Simulation summary

r²SCAN run on cubic IrNiSnZr (F-43m, No. 216) finished: CIELAB lightness = 73, redness (a*) = 3, yellowness (b*) = 3, chroma C* = 4